DFT results

Calculations on HfN (P63/mmc) with HISS yield a unit cell volume of 45.99 Å³ and a number of formula units Z of 2.